With r²SCAN+rVV10, we obtain for Ra₄CaS₅ in No. 166 an energy spacing of the two uppermost valence bands of 0.05 eV.
Calculations on AsTeBr in No. 156 with r²SCAN+rVV10 yield an energy spacing of the two uppermost valence bands of 1.00 eV.
Calculations on Sr3La2UN6 in C2/m with r2SCAN yield an energy spacing of the two uppermost valence bands of 0.07 eV.
Calculations on Ag2HgCl2F2 in C2/m with r2SCAN yield an energy spacing of the two uppermost valence bands of 0.06 eV.
With r²SCAN+rVV10, we obtain for C₁₅H₁₁NO₂S₆ in No. 2 an energy spacing of the two uppermost valence bands of 0.10 eV.
Calculations on Cd₂OSe in No. 122 with r2SCAN yield an energy spacing of the two uppermost valence bands of 0.19 eV.
Calculations on bridgmanite (magnesium metasilicate) in No. 62 with r2SCAN yield an energy spacing of the two uppermost valence bands of 0.02 eV.
Calculations on Li₄SmY₃S₈ in No. 166 with r2SCAN yield an energy spacing of the two uppermost valence bands of 0.09 eV.